Calculations on In(Ga)-Li(i) in alpha-GaN with r²SCAN yield a pairing energy ((In(Ga)-Li(i)) (q = +1) from In(Ga) (q = 0) + Li(i) (q = +1), energy cost of separating the pair) of 0.07 eV. With MVS, we obtain for a (010)-oriented Hf3PTe3 surface (P2_1/m) (9.6 Å thick layer) a work function of 4.19 eV. With r2SCAN + spin-orbit coupling, we obtain for ScSbSe3 (P2_1/m) (remark: The undoped crystal's own electrons and holes change the coefficient by 10 μV/K or more up to 10¹⁸ per cm³ at 900 K, and the second set's often at heavier doping and lower temperature too. Those values hang on the gap, and on giving electrons and holes the same relaxation time. r2SCAN usually makes a gap too narrow. HSE06 gives these bands a gap of 1.08 eV) an intrinsic thermopower at 600 K of 127 μV/K and an intrinsic thermopower at 900 K of 102 μV/K. With r²SCAN, we obtain for 4H-SiC (P63mc) a theoretical direct gap Eg^dir of 3.78 eV. Experiment gives SiC (cubic, F-43m) a smallest direct gap of 6.0 eV (300 K). With r2SCAN+rVV10 with HSE06 band edges, we obtain for 1L-WSeTe/1L-MoSeTe a ΔEc (top layer relative to the bottom layer) of 0.219 eV. With DD-RSH-CAM, we obtain for the Zn(Ag) defect in AgZnAlF6 (P-31c) a (+/0) defect level above the top of the valence band of 6.67 eV, a donor ionization energy (+/0) of 2.01 eV, an acceptor ionization energy (0/-) of 7.52 eV and a (0/-) defect level below the bottom of the conduction band of 1.17 eV. With r2SCAN+U, we obtain for CuTi2O5 (C2/c) a Bader partial charge averaged over Cu sites of 1.27 e, a Bader partial charge averaged over Ti sites of 2.37 e and a Bader partial charge averaged over O sites of -1.20 e. Calculations on MoSe2 (0001) [P6_3/mmc] on a Bi2Te2S (0001) [R-3m] substrate with r2SCAN+rVV10 with HSE06 band edges yield a ΔEv (film relative to the substrate) of 0.0955 eV and a ΔEc (film relative to the substrate) of 1.26 eV. Calculations on Ti2GaSi (P2_1/m) with r²SCAN yield a Ti 3d PDOS at EF (states/eV/Ti atom) of 0.89, a Ga 4s PDOS at EF (states/eV/Ga atom) of 0.004, a Ga 4p PDOS at EF (states/eV/Ga atom) of 0.086 and a Si 3p PDOS at EF (states/eV/Si atom) of 0.053. Calculations on K3Au5In (Imma) with r²SCAN yield a mean Bader basin volume V_Bader of K of 20.6 Å³, a mean Bader basin volume V_Bader of Au of 28.1 Å³ and a mean Bader basin volume V_Bader of In of 31.4 Å³. Calculations on Yb2AmSbO6 (P2_1/c) with r²SCAN yield an Yb spin moment magnitude (with SOC) of 0.22 Bohr magnetons, an Am spin moment magnitude (with SOC) of 5.59 Bohr magnetons and a total spin magnetic moment with spin-orbit coupling of 6.04 μB per formula unit. Calculations on amorphous Ti60Ta40 oxide with r2SCAN+rVV10 (remark: a learned potential made the glass) yield a harmonic lattice specific heat CV at 500 K of 0.514 J g⁻¹ K⁻¹ and a harmonic lattice specific heat CV at 600 K of 0.534 J g⁻¹ K⁻¹. With r²SCAN, we obtain for a (110)-oriented type-I clathrate Ba4Cu3Ge20 surface (top layer half a plane of BaCu, then Ge) a surface relaxation Δz of the outer Ba atoms (relative to the slab center, outward positive) of -0.56 Å and a surface relaxation Δz of the outer Cu atoms (relative to the slab center, outward positive) of -1.56 Å. With r2SCAN shifted to the HSE06 gap + spin-orbit coupling, we obtain for Cs3LaBi2S6 (C2/m) a theoretical E_onset − Eg of 0.23 eV, an absorption threshold for vertical transitions at α = 10 μm⁻¹ of 2.67 eV, a direct absorption coefficient at 589 nm of 0.00 per μm and a theoretical maximum power conversion efficiency of a 0.5 μm thick solar cell from direct absorption of 12.5 %. Calculations on conduction electrons in SrHgO2 (R-3m) with HSE06 + spin-orbit coupling yield a peak thermoelectric power factor per relaxation time at room temperature of 21 ×10¹⁰ W/(m K² s), a peak thermoelectric power factor per relaxation time at 600 K of 53 ×10¹⁰ W/(m K² s) and a peak thermoelectric power factor per relaxation time at 900 K of 78 ×10¹⁰ W/(m K² s). Calculations on the Mg(Zr) defect (7-fold site) in Zr5Te4 (I4/m) (on 1 of 15 sublattice sites) with r²SCAN yield an a of 10.85 Å, a c lattice constant of 3.922 Å, a doped-site bond distance d_avg, averaged over the 7 nearest neighbours of 3.007 Å and a volume change per atom of 0.758 %.